- tetragonal LiErO2 (I41/amd): DFT-r2SCAN unit cell volume 196.3 Å³, number of atoms in the cell 16
- tetragonal Ru8Cu (I4/mmm): GFN1-xTB (tight binding) volume of the conventional unit cell 254.3 Å³, number of formula units Z 2
- Rb2CdI2Cl2 (Ama2): r2SCAN+rVV10 volume of the conventional unit cell (28 atoms) 1049 Å³
- Ca2AgSn (P4/mmm): DFT-PBEsol volume of the unit cell 102.1 Å³, number of atoms in the cell 4
- monoclinic K2CaZrS4 (P2/m): DFT-HSE06 unit cell volume (8 atoms) 198.8 Å³
- B1 NbC: DFT-PBEsol unit cell volume (8 atoms) 88.00 Å³
- rhombohedral PbSi6C3Ge4 (R3m): DFT-r2SCAN volume of the conventional unit cell (hexagonal axes, 42 atoms) 736.6 Å³
- tetragonal GaAl3N4 (P-4m2): DFT-PBEsol unit cell volume 85.59 Å³, number of formula units Z 1, volume per atom 10.70 Å³
- tetragonal CsRbCl2 (P4/mmm): DFT (LDA) volume of the unit cell 117.3 Å³, number of formula units Z 1
- tetragonal MgMnPd6 (I4mm): DFT-r2SCAN cell volume 240.8 Å³, number of atoms in the cell 16
- MgAg2GeTe4 (C2): DFT-PBEsol unit-cell volume 496.5 Å³, number of formula units Z 2, volume per atom 31.03 Å³
- monoclinic PtAu2O5 (P2/m): DFT-r2SCAN unit-cell volume (8 atoms) 105.6 Å³, volume per atom 13.20 Å³
- monoclinic ThNbSe2Br6 (C2/m): r2SCAN+D4 unit-cell volume 1178 Å³, number of atoms in the cell 40, volume per atom 29.44 Å³
- rhombohedral Tl3AsS3 (R3m): r2SCAN+rVV10 unit cell volume (hexagonal axes) 554.4 Å³, number of atoms in the cell 21, volume per atom 26.40 Å³
- Sc2CuC2 (C2/m): DFT-PBEsol conventional cell volume 265.6 Å³, number of formula units Z 4, volume per atom 13.28 Å³
- tetragonal Cs2HBr (P4/mmm): SCAN volume of the conventional unit cell (4 atoms) 138.1 Å³
- orthorhombic Ra2PuN3 (Cmcm): DFT-r2SCAN volume of the unit cell (24 atoms) 537.8 Å³
- tetragonal Ni5Cd (P4/mmm): DFT-r2SCAN cell volume (Z = 1) 71.59 Å³
- monoclinic Sc3BiSbTe (C2): MACE-MPA-0 (machine-learned potential) volume of the conventional unit cell (24 atoms) 629.0 Å³
- rhombohedral CsLuCl2Br2 (R3m): DFT-r2SCAN volume of the conventional unit cell (hexagonal axes) 606.0 Å³, number of atoms in the cell 18, volume per atom 33.67 Å³
- orthorhombic La2NiOsSi6 (Amm2): DFT-PBEsol volume of the unit cell (20 atoms) 344.6 Å³
- trigonal DyFeTeO6 (P-31c): r2SCAN+U conventional cell volume 223.7 Å³, number of formula units Z 2
- rhombohedral CSi7 (R3): GFN1-xTB (tight binding) volume of the conventional unit cell (hexagonal axes) 416.2 Å³, number of atoms in the cell 24, volume per atom 17.34 Å³
- monoclinic K2Cu2HfTe4 (C2/m): r2SCAN+rVV10 cell volume V 498.8 Å³, number of formula units Z 2, volume per atom 27.71 Å³
- tetragonal PdNiGe (P4/nmm): DFT-PBE cell volume V 83.48 Å³, number of atoms in the cell 6
- Nd2Ir3Pt (R-3m): DFT-PBEsol (remark: doubtful) cell volume V (hexagonal axes, 18 atoms) 324.2 Å³
- monoclinic Al3B3N5As (Cm): r2SCAN+D3(BJ) unit cell volume (Z = 2) 297.5 Å³, volume per atom 12.40 Å³
- trigonal Si2GeSn (P3m1): DFT-PBE volume of the conventional unit cell 99.56 Å³, number of formula units Z 1
- tetragonal Pu4LaCo3 (I4/mcm): BEEF-vdW (remark: doubtful) unit cell volume (32 atoms) 710.7 Å³
- BaTiO3 (P63/mmc): DFT-PBE unit cell volume 151.6 Å³, number of atoms in the cell 10
- delta-WN (P-6m2): MACE-MPA-0 (machine-learned potential) volume of the conventional unit cell 19.67 Å³, number of atoms in the cell 2
- Ca2MnRh4As3 (P-4m2): DFT-r2SCAN volume of the conventional unit cell 176.0 Å³, number of atoms in the cell 10, volume per atom 17.60 Å³